{"compound": "B20 PtAl", "space_group": "P213", "method": "PET-OMAD-S (machine-learned potential)", "cell volume V (8 atoms) [Å³]": 115.2}
{"compound": "CeAu2Cd", "space_group": "#225", "method": "r2SCAN meta-GGA", "remark": "doubtful", "cell volume V (Z = 4) [Å³]": 359.8}
{"compound": "Sc3TaN4", "space_group": "Cmmm", "method": "r2SCAN meta-GGA", "cell volume V [Å³]": 176.3, "number of atoms in the cell": 16}
{"compound": "Zn4In2AsPN8", "space_group": "#6", "method": "PET-OMat-S (machine-learned potential)", "cell volume V [Å³]": 197.6, "number of formula units Z": 1}
{"compound": "thortveitite-type Mg2As2O7", "space_group": "#12", "method": "r2SCAN meta-GGA", "cell volume V [Å³]": 259.8, "number of formula units Z": 2}
{"compound": "NaSi", "space_group": "C2/c", "method": "r2SCAN+rVV10", "cell volume V (Z = 16) [Å³]": 743.4}
{"compound": "Sc3CoGa5", "space_group": "Amm2", "method": "r2SCAN meta-GGA", "cell volume V [Å³]": 304.4, "number of atoms in the cell": 18}
{"compound": "SrNbO2Se", "space_group": "#123", "method": "MACE-MPA-0 (machine-learned potential)", "cell volume V (Z = 1) [Å³]": 88.56}
{"compound": "BaSrHfSe4", "space_group": "#6", "method": "HSE06 hybrid DFT", "cell volume V [Å³]": 454.8, "number of formula units Z": 2}
{"compound": "Nd5SiTe5", "space_group": "#12", "method": "r2SCAN meta-GGA", "cell volume V (Z = 2) [Å³]": 752.0, "volume per atom [Å³]": 34.18}
{"compound": "Hf3Nb3Al6C10", "space_group": "#164", "method": "GGA-PBEsol", "cell volume V (22 atoms) [Å³]": 251.5}
{"compound": "CaO2", "space_group": "C2/c", "method": "AM05", "cell volume V (12 atoms) [Å³]": 147.7}
{"compound": "BiSbSe3", "space_group": "#160", "method": "r2SCAN+D3(BJ)", "cell volume V (hexagonal axes, Z = 3) [Å³]": 420.0}
{"compound": "Rh3Si", "space_group": "#140", "method": "PET-OMAD-S (machine-learned potential)", "cell volume V [Å³]": 209.7, "number of atoms in the cell": 16, "volume per atom [Å³]": 13.11}
{"compound": "InTe", "space_group": "Fm-3m", "method": "PET-OMat-S (machine-learned potential)", "cell volume V (Z = 4) [Å³]": 249.1}
{"compound": "V2OH4", "space_group": "#12", "method": "r2SCAN+rVV10", "cell volume V (14 atoms) [Å³]": 96.85}